Computed values

1. LiCuMnS2 [P-4m2]: DFT (PBE) volume of the conventional unit cell (Z = 1) 89.80 Å³, volume per atom 17.96 Å³
2. MoReTe₄ [No. 187]: rev-vdW-DF2 unit cell volume (6 atoms) 153.3 Å³, volume per atom 25.55 Å³
3. NaCaBiF₆ [No. 143]: DFT (r2SCAN) cell volume 115.2 Å³, number of formula units Z 1
4. Ga₂Al₃As₅ [No. 119]: hybrid DFT (HSE06) unit cell volume 458.8 Å³, number of formula units Z 2
5. ordered PbS₀.₂₅Se₀.₅Te₀.₂₅ [No. 22]: hybrid DFT (HSE06) unit cell volume (32 atoms) 963.1 Å³
6. BaMoO₄ (barium molybdate) [No. 11]: hybrid DFT (HSE06) volume of the conventional unit cell (Z = 2) 212.7 Å³
7. MgSe₂ [No. 58]: DFT (LDA) unit cell volume (Z = 2) 132.8 Å³, volume per atom 22.13 Å³
8. Cd2SeTe [R3m]: DFT (PBEsol) unit cell volume (hexagonal axes) 373.9 Å³, number of formula units Z 3